Simulation summary

1. Pb2CdSTe2 (P-3m1, trigonal), (11-20) surface plane, 6.5 Å film: DFT (r2SCAN) valence band maximum below the vacuum level 4.72 eV
2. Ti3O3N2 (Cmcm, orthorhombic): DFT (r2SCAN) net magnetization 0.00 μ_B/atom
3. CuGaAl (F-43m, cubic): DFT (PBEsol) (remark: without LO-TO splitting) highest-frequency Γ mode without LO–TO splitting 267 cm-1
4. ordered Zr0.25Ti0.75 (Pmmn, orthorhombic): DFT (r2SCAN) ħω_p (intraband, unscreened) 3.31 eV, lowest plasmon frequency 9.33 eV, plasmonic quality factor −ε1/ε2 at 633 nm 0.01, solar energy absorption of an opaque layer 38 %, T_vis of a 10 nm film 16 %, width of the energy range where the principal components of Re ε differ in sign 0.00 eV
5. TlCuPO4 (C2/c, monoclinic): DFT (r2SCAN) elastic stiffness C44 9.3 GPa, elastic stiffness C55 21.3 GPa, elastic stiffness C66 27.6 GPa, elastic stiffness C15 9.3 GPa, elastic stiffness C25 -4.6 GPa, elastic stiffness C35 -2.8 GPa
6. Ba3Ag9Au2 (Immm, orthorhombic): DFT (r2SCAN) plasma frequency 3.96 eV, Fermi-surface rms average of vF 6.78 ×10⁵ m/s, λ × ρ0 22.4 ×10⁻¹⁶ Ω m², ħω_p,min 3.63 eV, Drude plasma energy (maximum over directions) 4.42 eV, electrical resistivity times electron mean free path (ρ·λ) for transport along the best axis 18.7 ×10⁻¹⁶ Ω m²
7. RbKReF6 (P-31c, trigonal): r²SCAN shifted to the HSE06 gap E_onset (direct absorption, α = 1/μm) 5.95 eV, theoretical optical absorption onset relative to Eg 1.83 eV, E_onset (direct absorption, α = 10/μm) 7.73 eV, direct absorption coefficient at 589 nm 0.00 per μm, ideal PCE at 0.5 μm absorber thickness (direct transitions only) 0.0 %
8. Sr6UO8 (Fm-3m, cubic): hybrid DFT (HSE06) theoretical bandgap energy 1.35 eV
9. TiOsGe (Ima2, orthorhombic): r²SCAN+DMFT at 600 K with a fixed double counting spectral weight on magnetic ions normalised to the total at the poorer edge of the DMFT energy gap, assigned 0 if there is no gap or a broad band sets it 0.00 %
10. C20H15NO3 (P-1, triclinic): r²SCAN+rVV10 Vzz at the N nucleus -7.08 ×10²¹ V/m², ηQ(N) 0.06, absolute value of the nuclear quadrupole coupling constant of nitrogen 3.50 MHz, highest ν_NQR(N) 2.68 MHz
11. KCuTe (P63/mmc): r²SCAN+rVV10 and r²SCAN mean LO phonon frequency ωLO 19 meV
12. CaZn2GaAl, (100) surface slab, about 10 Å thick ({100} on the underlying tetragonal axes), with Cd for the outermost Al: HSEsol electronic density of states near the Fermi level (within about 0.2 eV) 0.413 states/eV per atom
13. HfMn2 (P63/mmc, hexagonal), (10-11) surface plane, top layer a half layer of Mn, then 2 Mn: DFT (r2SCAN) specific surface energy 2.29 J m-2
14. Zn2GaPN4 (I-4, tetragonal): hybrid DFT (HSE06) theoretical minimum vertical gap between the valence and conduction bands 4.41 eV, theoretical E_gap with SO coupling 3.87 eV
15. KFeSiO4 (P21/c, monoclinic): r²SCAN+U largest atomic magnetic moment 3.79 μ_B, saturation magnetization 0.00 T, E(lowest non-FM order) − E(FM) -8.2 meV per magnetic atom
16. Y2Rh6SiB (Fm-3m, cubic): DFT (r2SCAN) small-sphere absorption in water over the 400–700 nm range 14 μm²/μm³, small-sphere absorption in water over the 700–1350 nm range 2.4 μm²/μm³
17. EuMgNiH4 (P213, cubic): DFT (r2SCAN) saturation magnetization 1.05 T
18. LiMgAuSn (F-43m, cubic), electron carriers: HSE06+SOC thermopower S with 1e+18 carriers/cm³ at room temperature 0 μV/K, thermopower S with 1e+19 carriers/cm³ at room temperature 0 μV/K, thermopower S with 1e+20 carriers/cm³ at room temperature 0 μV/K, thermopower S with 1e+21 carriers/cm³ at room temperature -1 μV/K
19. BaCaN4 (C2): WC lowest optical phonon frequency at Γ (imaginary shown as negative) 123.8 cm-1
20. Y2Si2O7 (Fd-3m, cubic), -1% uniaxial strain along [110]: hybrid DFT (HSE06) theoretical lowest direct band-gap energy E_dir 6.788 eV
21. CaCu4Zn (F-43m, cubic): DFT (r2SCAN) Fermi-level DOS projected onto Ca 3d orbitals (per eV per Ca atom) 0.84, Fermi-level DOS projected onto Cu 3d orbitals (per eV per Cu atom) 0.16, Fermi-level DOS projected onto Zn 3d orbitals (per eV per Zn atom) 0.003
22. Co2TiTe3 (P21/m, monoclinic): r²SCAN+rVV10 dNN(Co–Te) 2.53 Å, dNN(Co–Ti) 2.59 Å
23. MoPd14Cu (P4/mmm, tetragonal): DFT (r2SCAN) dNN(Mo–Pd) 2.69 Å, dNN(Pd–Cu) 2.70 Å, minimum Pd–Pd interatomic distance 2.70 Å
24. ScFeSi2 (Pbam, orthorhombic): DFT (r2SCAN) maximum integrated spin magnetization within an atomic sphere 1.88 μ_B, energy of the lowest competing magnetic order relative to the lowest altermagnetic order -18 meV per magnetic atom
25. ZrTa2Mn3 (P4/mmm, tetragonal): DFT (r2SCAN) interband ε2 at 3 eV 27, interband ε2 at 5 eV 13
26. schneiderhöhnite (Fe4As5O13): r²SCAN+U mean net atomic charge of Fe from Bader analysis 1.85 e, mean net atomic charge of As from Bader analysis 1.80 e, mean net atomic charge of O from Bader analysis -1.26 e
27. Bi4Ti3O12 (Pc, monoclinic), nitrogen at the oxygen position, site 2a at 0.36 0.48 1.0: r²SCAN with HSE06 band edges ZPL energy for electron capture by the 0 charge state 2.72 eV, reorganization energy for electron capture by the q = 0 defect 0.77 eV, average vibrational quantum for electron capture by a centre of charge 0 58 meV, Huang–Rhys factor (lower bound) for electron capture in the 0 charge state 13.1, classical energy barrier to non-radiative electron capture by the defect in charge state 0 1.25 eV, vertical emission energy for radiative electron capture by the 0 state 1.95 eV
28. InAgCu2Sn8 (I4/mmm, tetragonal): TM electronic density of states near the Fermi level (within about 0.4 eV) 0.433 states/eV per atom
29. RbVO2(SO4)·3H2O (P21, monoclinic): DFT (r2SCAN) electron DOS effective mass 9.6 m_e, conduction band effective density of states Nc at room temperature 7.5e+20 cm^-3, ΔE to next CB 0.00 eV, hole effective mass 40 m_e, density of states effective mass of holes 22 m_e, effective density of states at the valence band edge at room temperature 2.5e+21 cm^-3
30. RbNiRhCl6 (P312): r²SCAN+U+rVV10 magnetic moment at the Ni site 1.68 μ_B, magnetic moment at the Cl site 0.04 μ_B
31. PO2 (Pnma, orthorhombic): r²SCAN+rVV10 atomic volume 11.9 Å³/atom
32. Ba2SrSeO6 (Fm-3m, cubic): DFT (PBEsol) G_VRH 56.62 GPa, Hill Young's modulus EH 146.2 GPa, C11 235.2 GPa, C12 57.02 GPa, C44 41.45 GPa